Al(001) on KBr(001) (rock salt structure) | r2SCAN+rVV10 with HSE06 band edges | electron barrier 2.90 eV
orthorhombic BaAu3 [Pmmm] | r²SCAN | resistivity times mean free path along worst axis 50.7 ×10⁻¹⁶ Ω m²
HfSnS4 [I-4] | PBEsol | lowest optical phonon at the zone centre (negative if imaginary) 62.39 cm⁻¹ | mean electronic relative permittivity 5.765 | long-wavelength refractive index (mean over directions) 2.401
stannite Cu2MgSnS4, Sn on the Mg site (Sn_Mg) | r2SCAN with HSE06 band edges (remark: further charges may be stable) | unpaired electrons (charge +2) 0.00 | unpaired electrons (charge +1) 1 | unpaired electrons (charge 0) 0.00
monoclinic C16H9N3O2S2 [P21] | r2SCAN+rVV10 shifted to the HSE06 gap | refractive index at 589 nm (along b) 1.70 | refractive index at 589 nm (nearly perpendicular to the bc plane) 2.21 | refractive index at 589 nm (at 9° from c) 3.09
La2Ag3Au2 [C2/m] | r²SCAN | bulk modulus 78 GPa
tetragonal CaLaBiO [P4/nmm] | r2SCAN+rVV10 | sunlight absorbed by an opaque piece 70 % | daylight through a 10 nm film 51 % | width of hyperbolic range 0.00 eV | mean interband ε2 from 800 to 2500 nm 2.8
CuAuGa [I4mm] | r²SCAN | resistivity times mean free path along worst axis 10.0 ×10⁻¹⁶ Ω m²